At the a hydrogen-like model (on r2SCAN+rVV10's band mass) level, H(i) in Hg4MgSe5 (I-4m2) (remark: a hydrogen-like estimate) shows a distance of the deepest charge transition level from the closer band edge of 0.00 eV and a donor energy level below the bottom of the conduction band of 0.00 eV. According to r2SCAN+rVV10, against HSE06's band edges, As on Se's site in Sb8Se9S3 (P-1) has a distance of the deepest charge transition level from the closer band edge of 0.64 eV, a donor energy level below the bottom of the conduction band of 0.85 eV and an E_A − E_V of the dopant of 0.64 eV. At the a hydrogen-like model (on r2SCAN+rVV10's band mass) level, Zn(Ga) in Ga2Ag2Te3S (C2) (remark: a hydrogen-like estimate) shows a distance of the deepest charge transition level from the closer band edge of 0.03 eV and an E_A − E_V of the dopant of 0.03 eV.